| crystal | space group | case | method | remark | ΔEf [eV per atom] | experimental value |
|---|---|---|---|---|---|---|
| Sr-Rh-Ga compound Sr2Rh3Ga5 | No. 72 | - | r2SCAN meta-GGA | - | -0.67 | - |
| francium manganese hydride Fr3MnH6 | No. 225 | - | r2SCAN meta-GGA | - | -0.14 | - |
| tantalum nickel silicide TaNi2Si2 | No. 139 | - | mBEEF | - | -0.46 | - |
| CdSiO3 | R-3 | - | DFT-LDA | doubtful: it includes the strain energy of another functional's geometry | -2.32 | CdSiO3 (phase not stated): formation enthalpy -1189 kJ/mol (298 K) |
| Ba2SrCaSb2 | P-4m2 | - | DFT (PBEsol) | - | -0.84 | - |
| Al2PSb | C2/m | - | PET-OMat-S (machine-learned potential) | - | -0.14 | - |
| Ca-Zn-Sn compound CaZn2Sn2 | No. 129 | - | r2SCAN meta-GGA | - | -0.31 | - |
| CsCuTiSe3 | P21/m | - | r2SCAN+rVV10 | - | -1.17 | - |
| indium aluminum selenide InAlSe3 | No. 169 | - | r2SCAN+rVV10 | - | -0.85 | - |
| NiIr2O6 | P321 | - | r2SCAN+U | - | -0.98 | - |
| neodymium palladium antimonide Nd2Pd3Sb4 | No. 99 | - | r2SCAN+rVV10 | - | -0.89 | - |
| Ti-Ni-Au compound Ti3Ni2Au3 | No. 189 | - | r2SCAN meta-GGA | - | -0.46 | - |
| ordered Hf2FeAs0.5P0.5 | No. 6 | - | r2SCAN meta-GGA | - | -0.69 | - |
| Cs-Eu-Bi compound CsEuBi | No. 129 | - | r2SCAN+rVV10 | - | -0.86 | - |
| MgSnP2O7 | P21/c | - | r2SCAN meta-GGA | - | -2.38 | - |
| Ge3Si2C | No. 156 | - | DFT (PBEsol) | - | 0.39 | - |
| cesium cadmium sulfide Cs2Cd3S4 | No. 72 | - | r2SCAN meta-GGA | - | -1.00 | - |
| Ca2ZnSbP | No. 11 | - | r2SCAN+rVV10 | - | -1.01 | - |
| Ba-Au-Bi compound Ba2Au3Bi | No. 69 | - | r2SCAN meta-GGA | - | -0.83 | - |
| WPd9Au2 | I4/mmm | - | MACE-MPA-0 (machine-learned potential) | - | -0.10 | - |
| Ta-Au-Ag compound Ta2AuAg | No. 51 | - | r2SCAN meta-GGA | - | 0.10 | - |
| Ta0.75Sc0.25B2 | No. 191 | chemically disordered alloy | r2SCAN meta-GGA | - | -0.83 | - |
| Co4SbAs3S4 | P1 | - | PET-OMat-S+D3(BJ) (machine-learned potential) | - | -0.55 | - |
| Mg3PtAu2 | P4/mmm | - | r2SCAN meta-GGA | - | -0.70 | - |
| gallium antimonide GaSb | No. 136 | - | r2SCAN+rVV10 | - | -0.12 | GaSb (zincblende, F-43m): formation enthalpy -43.9 kJ/mol, or -0.227 eV/atom (300 K) |
| ZnGa2Se3S | No. 1 | - | r2SCAN meta-GGA | - | -0.80 | - |
| CsVOF4 | No. 62 | - | r2SCAN meta-GGA | - | -3.08 | - |
| Ag2SiS3 | Cmc21 | - | HSE06 hybrid DFT | - | -0.47 | - |
| titanium palladium nitride Ti3PdN | No. 221 | - | r2SCAN meta-GGA | - | -1.11 | - |
| Fe9(PO4)8 | No. 2 | - | r2SCAN+U | - | -2.12 | - |
| scandium zirconium gallium oxide Sc2ZrGaO | No. 123 | - | MACE-MPA-0 (machine-learned potential) | - | -1.47 | - |
| calcium indium phosphide Ca5In2P6 | No. 55 | - | r2SCAN meta-GGA | - | -1.09 | - |